Calculated properties

Formula & Space group & Functional & Photon energy at which the direct absorption coefficient reaches 1 μm⁻¹ [eV] & Theoretical energy difference ΔE (absorption onset minus band gap) [eV] & Photon energy at which the direct absorption coefficient reaches 10 μm⁻¹ [eV] & α_dir(589 nm) [per μm] & Ideal solar conversion efficiency of a 0.5 micron thick PV cell without phonon-assisted absorption [%] \\
\hline
CsSr2Br5 & Immm & r2SCAN+rVV10 shifted to the HSE06 gap & 5.41 & 0.26 & 6.42 & 0.00 & 0.0 \\